Simulation summary

tetragonal Ca2SrBaSe8 (P422); SevenNet-l3i5 (machine-learned potential); unit cell volume (12 atoms) 328.9 Å³
tetragonal Ga2Se2Te (I4_1md); PET-MAD-S 1.6 (machine-learned potential); unit cell volume 580.0 Å³; number of atoms in the cell 20; volume per atom 29.00 Å³
tetragonal Ti2ZrPb3O9 (P4mm); PBEsol (remark: doubtful: it relaxed to a cell whose proportions differ from the given one's by over 8%); unit cell volume 196.0 Å³; number of atoms in the cell 15; volume per atom 13.06 Å³
tetragonal barium orthogermanate (I4/mmm); MACE-MPA-0 (machine-learned potential); unit cell volume 216.2 Å³; number of formula units Z 2; volume per atom 15.45 Å³
monoclinic AlIn2NAs2 (Cm); PBE; cell volume V (12 atoms) 266.2 Å³; volume per atom 22.19 Å³
tetragonal SnBeTl2S4 (I-4); r2SCAN+rVV10; unit cell volume 389.6 Å³; number of atoms in the cell 16; volume per atom 24.35 Å³
rhombohedral Sn2Ag3Li3 (R3m); r²SCAN; unit-cell volume (hexagonal axes, 24 atoms) 426.6 Å³; volume per atom 17.77 Å³
tetragonal GaInCu2Pd2Zr2 (P-4m2); r²SCAN; conventional cell volume 131.2 Å³; number of atoms in the cell 8
orthorhombic lanthanum tantalate; rev-vdW-DF2; cell volume V (Z = 4) 326.8 Å³; volume per atom 13.62 Å³
monoclinic Al3Ga2Se8 (C2/m); r²SCAN; unit-cell volume (Z = 2) 573.0 Å³
trigonal ditungsten carbide (P-31m); HSE12s; conventional cell volume 110.3 Å³; number of formula units Z 3
L10-ordered GaMn; PBEsol; conventional cell volume 25.55 Å³; number of atoms in the cell 2; volume per atom 12.77 Å³
fcc molybdenum; EAM (force field); conventional cell volume 69.90 Å³; number of atoms in the cell 4
calcite lutetium borate (R-3c); PET-OMat-S (machine-learned potential); unit cell volume (hexagonal axes) 339.7 Å³; number of atoms in the cell 30
tetragonal ZnCd3S3Se (P4/mmm); PBEsol; unit cell volume 156.4 Å³; number of formula units Z 1
tetragonal Au3ZnTa4Zr4 (I4mm); HSE06; unit cell volume 455.9 Å³; number of formula units Z 2
tetragonal SnSr2BaSe4 (P4/mmm); r²SCAN; cell volume V (8 atoms) 253.3 Å³; volume per atom 31.66 Å³
orthorhombic Co2YB2 (Fddd); MACE-MPA-0 (machine-learned potential); unit cell volume (Z = 8) 483.2 Å³
rhombohedral RhCuLa2O6 (R-3); r²SCAN; volume of the conventional unit cell (hexagonal axes, Z = 3) 363.3 Å³
monoclinic PtTiTaSe6 (Cm); rev-vdW-DF2 (remark: doubtful: this method may have relaxed the cell to another structure than the given one); unit cell volume 395.4 Å³; number of atoms in the cell 18; volume per atom 21.97 Å³
tetragonal Pb2PtZr5 (I4/mcm); r²SCAN; volume of the conventional unit cell (32 atoms) 711.0 Å³
rhombohedral BiSnNi (R-3m); PBEsol; volume of the conventional unit cell (hexagonal axes) 403.3 Å³; number of formula units Z 6
Ge3Sn (R3m); LDA; unit cell volume (hexagonal axes, 12 atoms) 295.0 Å³; volume per atom 24.58 Å³
trigonal TaVHfN3 (P3m1); LDA; unit cell volume (Z = 1) 59.63 Å³; volume per atom 9.939 Å³